Formula & Symmetry & Method & Result \\
\hline
Ca$_{2}$YCu$_{2}$ & No. 127 & r²SCAN & unscreened plasma energy of free electrons 2.84 eV; least unscreened plasma energy over polarisations 2.41 eV; lowest plasmon 10.66 eV; plasmonic quality −ε1/ε2 at 633 nm 0.54; sunlight absorbed by an opaque piece 37 %; daylight through a 10 nm film 36 % \\
Sr$_{3}$Ni$_{4}$Cu$_{2}$P$_{6}$ & No. 71 & r²SCAN & unscreened plasma energy of free electrons 3.81 eV; least unscreened plasma energy over polarisations 2.95 eV; lowest plasmon 16.30 eV; plasmonic quality −ε1/ε2 at 633 nm 0.21; sunlight absorbed by an opaque piece 45 %; daylight through a 10 nm film 51 % \\
Zr$_{3}$C & No. 71 & r²SCAN & unscreened plasma energy of free electrons 3.59 eV; least unscreened plasma energy over polarisations 3.11 eV; lowest plasmon 17.25 eV; sunlight absorbed by an opaque piece 47 %; daylight through a 10 nm film 30 %; width of hyperbolic range 0.00 eV \\
Ca$_{2}$MgIr$_{4}$P$_{3}$ & No. 115 & r²SCAN & unscreened plasma energy of free electrons 3.32 eV; least unscreened plasma energy over polarisations 3.24 eV; lowest plasmon 19.33 eV; sunlight absorbed by an opaque piece 47 %; daylight through a 10 nm film 26 %; width of hyperbolic range 0.00 eV \\
Y$_{6}$GeC$_{2}$S$_{3}$ & No. 12 & r²SCAN & unscreened plasma energy of free electrons 1.79 eV; least unscreened plasma energy over polarisations 1.60 eV; lowest plasmon 16.59 eV; sunlight absorbed by an opaque piece 67 %; daylight through a 10 nm film 47 %; width of hyperbolic range 0.00 eV \\
HfZrGa & No. 69 & r²SCAN & unscreened plasma energy of free electrons 3.95 eV; least unscreened plasma energy over polarisations 3.09 eV; lowest plasmon 16.53 eV; sunlight absorbed by an opaque piece 44 %; daylight through a 10 nm film 31 %; width of hyperbolic range 0.00 eV \\
Sc4C2BiS & P-6m2 & r²SCAN & unscreened plasma energy of free electrons 3.35 eV; least unscreened plasma energy over polarisations 0.89 eV; lowest plasmon 14.28 eV; sunlight absorbed by an opaque piece 54 %; daylight through a 10 nm film 35 %; width of hyperbolic range 0.00 eV \\
SmTiGe & No. 129 & r²SCAN & unscreened plasma energy of free electrons 2.64 eV; least unscreened plasma energy over polarisations 1.53 eV; lowest plasmon 15.17 eV; sunlight absorbed by an opaque piece 54 %; daylight through a 10 nm film 24 %; width of hyperbolic range 0.00 eV \\
YCo$_{2}$SnC & No. 63 & r²SCAN & unscreened plasma energy of free electrons 3.02 eV; least unscreened plasma energy over polarisations 2.64 eV; lowest plasmon 16.34 eV; sunlight absorbed by an opaque piece 49 %; daylight through a 10 nm film 26 %; width of hyperbolic range 0.00 eV \\
Y$_{4}$PtIn$_{3}$ & No. 123 & r²SCAN & unscreened plasma energy of free electrons 3.94 eV; least unscreened plasma energy over polarisations 3.11 eV; lowest plasmon 12.07 eV; sunlight absorbed by an opaque piece 42 %; daylight through a 10 nm film 24 %; width of hyperbolic range 0.00 eV \\
Au$_{5}$InGa & No. 123 & r²SCAN & unscreened plasma energy of free electrons 7.86 eV; least unscreened plasma energy over polarisations 7.69 eV; plasmonic quality −ε1/ε2 at 633 nm 1.6; sunlight absorbed by an opaque piece 20 %; daylight through a 10 nm film 33 %; width of hyperbolic range 0.00 eV \\
Ti$_{2}$Pd$_{4}$Cu$_{3}$ & No. 12 & r²SCAN & unscreened plasma energy of free electrons 3.36 eV; least unscreened plasma energy over polarisations 2.82 eV; lowest plasmon 9.61 eV; sunlight absorbed by an opaque piece 42 %; daylight through a 10 nm film 18 %; width of hyperbolic range 0.00 eV \\
MgNi$_{3}$Ga$_{2}$ & No. 191 & r²SCAN & unscreened plasma energy of free electrons 5.28 eV; least unscreened plasma energy over polarisations 3.20 eV; lowest plasmon 14.90 eV; plasmonic quality −ε1/ε2 at 633 nm 0.60; sunlight absorbed by an opaque piece 35 %; daylight through a 10 nm film 37 % \\
ZrRhZnIn & No. 216 & r²SCAN & unscreened plasma energy of free electrons 1.94 eV; lowest plasmon 13.75 eV; sunlight absorbed by an opaque piece 45 %; daylight through a 10 nm film 23 %; mean interband ε2 from 800 to 2500 nm 25 \\
ScMn$_{3}$B$_{2}$ & No. 191 & r²SCAN & unscreened plasma energy of free electrons 3.77 eV; least unscreened plasma energy over polarisations 2.78 eV; lowest plasmon 19.37 eV; sunlight absorbed by an opaque piece 48 %; daylight through a 10 nm film 25 %; width of hyperbolic range 0.00 eV \\
NbNi$_{6}$Cu & No. 187 & r²SCAN & unscreened plasma energy of free electrons 2.49 eV; lowest plasmon 14.64 eV; plasmonic quality −ε1/ε2 at 633 nm 0.03; sunlight absorbed by an opaque piece 35 %; daylight through a 10 nm film 15 %; width of hyperbolic range 0.00 eV \\